Within r2SCAN+rVV10, UPoO [P4/nmm] is found to have a sizes of spin moments (with spin-orbit coupling, U) of 1.74 μB and a net spin moment (with spin-orbit coupling) of 1.96 μB per formula unit.